Calculated properties

rock-salt ZnO (space group Fm-3m, cubic) / DFT-PBE / cell volume V 81.15 Å³ / number of atoms in the cell 8
ZnInNO (space group Pmc21, orthorhombic) / hybrid DFT (HSE06) / cell volume V 109.7 Å³ / number of atoms in the cell 8
Ni2Pd3 (space group I4/mmm, tetragonal) / DFT (r2SCAN) / cell volume V (10 atoms) 133.5 Å³
Mn4Ni5 (space group I4/mmm) / MEAM (force field) (remark: not the ground state) / cell volume V (18 atoms) 209.0 Å³
LuCd2TaO6 (space group R3, rhombohedral) / r2SCANh / cell volume V (hexagonal axes) 385.2 Å³ / number of formula units Z 3 / volume per atom 12.84 Å³
MnGa2SbO8 (space group Cmmm) / DFT (r2SCAN) / cell volume V (Z = 2) 244.6 Å³ / volume per atom 10.19 Å³
Ge7C (space group Amm2, orthorhombic) / MACE-MPA-0 (machine-learned potential) / cell volume V (16 atoms) 323.0 Å³ / volume per atom 20.19 Å³
SiC (space group P6cc, hexagonal) / hybrid DFT (HSE06) / cell volume V 304.8 Å³ / number of atoms in the cell 24 / volume per atom 12.70 Å³